{"formula": "SrIn7", "sg": "Fm-3m", "xc": "r2SCAN meta-GGA", "electric field gradient Vzz at Sr [×10²¹ V/m²]": 0.00}
{"formula": "Re5S2Se4Te4", "sg": "P3m1", "xc": "HSE06 hybrid DFT", "remark": "doubtful: it includes the strain energy of another functional's geometry", "formation enthalpy [eV/atom]": 0.1}
{"formula": "CoVO4", "sg": "Cmcm", "xc": "r²SCAN+U", "K/G": 1.66, "vl [km s⁻¹]": 6.97, "transverse sound velocity [km s⁻¹]": 4.03, "average acoustic velocity [km s⁻¹]": 4.47, "Debye temperature [K]": 605, "minimal lattice thermal conductivity (k_min) [W m⁻¹ K⁻¹]": 1.7}
{"formula": "CdZnTeSe", "sg": "P3m1", "xc": "r²SCAN+rVV10", "bulk modulus K [GPa]": 50}
{"formula": "Na3TcO5", "sg": "P3121", "xc": "r²SCAN shifted to the HSE06 gap", "zero-frequency electronic refractive index": 2.04, "high-frequency dielectric constant": 4.17, "index of refraction at 589 nm": 2.16, "long-wavelength refractive-index anisotropy": 0.017, "birefringence Δn at 589 nm": 0.023, "Abbe number (νd)": 11}
{"formula": "AgZrRuRh", "sg": "F-43m", "xc": "HSE06 hybrid DFT", "elastic modulus C44 [GPa]": 79.97, "Poisson's ratio from the Hill-averaged bulk and shear moduli": 0.365}
{"formula": "Ba4In6O13", "sg": "Iba2", "case": "temperature: 300 K", "xc": "r2SCAN meta-GGA", "frequency at 50% cumulative lattice thermal conductivity [cm⁻¹]": 32, "frequency at 90% cumulative lattice thermal conductivity [cm⁻¹]": 304}
{"formula": "Pt2As", "sg": "C2/m", "xc": "r2SCAN meta-GGA", "imaginary part of the interband dielectric function at 0.5 eV": 50, "imaginary part of the interband dielectric function at 0.75 eV": 52, "imaginary part of the interband dielectric function at 1 eV": 45, "imaginary part of the interband dielectric function at 1.25 eV": 35, "imaginary part of the interband dielectric function at 1.5 eV": 30, "imaginary part of the interband dielectric function at 2 eV": 21}
{"formula": "Ba3Co4Si16", "sg": "I4/mmm", "xc": "r2SCAN meta-GGA", "atomic volume [Å3/atom]": 17}
{"formula": "MoF5", "sg": "C2/m", "xc": "HSE06 hybrid DFT", "remark": "it relaxed far from the starting structure", "theoretical min. direct gap [eV]": 2.57}
{"formula": "MnSnSe3", "sg": "P21/m", "xc": "r²SCAN+rVV10", "C11 [GPa]": 104, "C12 [GPa]": 32.6, "C13 [GPa]": 17.3, "C22 [GPa]": 95.2, "C23 [GPa]": 14.4, "C33 [GPa]": 41.1}
{"formula": "Rb4U3NpO12", "sg": "I4/mmm", "xc": "r²SCAN+U", "theoretical band-gap energy [eV]": 1.2}
{"formula": "Ti3AsN", "sg": "P63/mmc", "xc": "MS2", "atomic volume [Å3/atom]": 14}
{"formula": "HgCdSe2", "sg": "P-4m2", "xc": "r²SCAN+rVV10", "mh (∥ ab) [m_e]": 0.70, "mh* (∥ c) [m_e]": 0.71}
{"formula": "monolayer HfS2 on graphite", "xc": "r²SCAN+rVV10 with HSE06 band edges", "remark": "this method failed a lab check: a barrier's change between two contacts, against spectra", "electron barrier height [eV]": 0.249, "hole barrier height [eV]": 1.80}
{"formula": "DyAu2Al2", "sg": "P4/nmm", "xc": "r2SCAN meta-GGA", "CIELAB lightness": 76, "color coordinate a*": 8, "b* value": 4, "CIELAB chroma": 9}
{"formula": "MgCu2(110) surface", "sg": "Fd-3m", "case": "outermost layer a half-occupied layer of Cu, subsurface MgCu", "xc": "r2SCAN meta-GGA", "work function Φ [eV]": 4.0}
{"formula": "Bi6O8Se", "sg": "R-3", "case": "at the lattice parameters of Bi6O8S", "xc": "r2SCAN meta-GGA", "remark": "doubtful", "mh* (harmonic average over directions) [m_e]": 1.697}
{"formula": "HfAuIn", "sg": "F-43m", "xc": "GGA-PBEsol", "remark": "doubtful", "total (electronic + ionic) dielectric constant": 24}
{"formula": "Co4Ga3", "sg": "I4/mmm", "xc": "r2SCAN meta-GGA", "remark": "the magnetic order is undecided", "maximum local magnetic moment [μ_B]": 1.77, "saturation magnetization [T]": 0.00, "unsigned degree of spin polarisation at EF [%]": 0.00, "energy of the lowest non-ferromagnetic order relative to the ferromagnetic state [meV per magnetic atom]": -10}
{"formula": "Ag5AuGa2", "sg": "Immm", "xc": "r2SCAN meta-GGA", "unscreened intraband plasma energy [eV]": 7.40, "minimum principal-axis bare plasma energy ħω_p,min [eV]": 6.91, "plasmonic quality factor −ε1/ε2 at 633 nm": 1.1, "solar-weighted absorptance of an optically thick sample [%]": 23, "T_lum (film thickness 10 nm) [%]": 26, "spectral extent of optical hyperbolicity [eV]": 0.00}
{"formula": "Ba2OF2", "sg": "Ibam", "xc": "r2SCAN meta-GGA", "r2SCAN Eg w/o SOC [eV]": 3.35}
{"formula": "Y5Cu2Sb", "sg": "I4/mcm", "xc": "r2SCAN meta-GGA", "plasma energy [eV]": 2.15, "Fermi velocity vF (rms) [×10⁵ m/s]": 2.21, "product of resistivity and mean free path [×10⁻¹⁶ Ω m²]": 25.4, "minimum plasma frequency [eV]": 2.01, "Drude plasma energy (maximum over directions) [eV]": 2.40, "resistivity × MFP along the best axis [×10⁻¹⁶ Ω m²]": 21.6}
{"formula": "CdSn0.5Si0.5P2", "sg": "I-42d", "case": "random alloy", "xc": "HSE06 hybrid DFT", "theoretical band-gap energy [eV]": 1.9}